Computed values

MnCo3O4 in Pmn21, No. 31, transition: Curie; HSE06 fit to orders; Curie–Weiss temperature ΘCW from a spin-model fit to HSE06 energies of magnetic orders: -564 K